Ba2CuUS5 in Cmc21 was studied in r2SCAN+rVV10, where its average electron effective mass equals 11.00 m_e.

Within band alignment (HSE06, as a correction to r2SCAN+rVV10), the (101) lithium aluminum telluride surface in I-42d (remark: from the mean of two faces 0.9 eV apart; about 0.3 eV less on a face of like energy) is found to have a HSE06 driving force for photocatalytic H₂ evolution at pH 7 of 1.26 eV.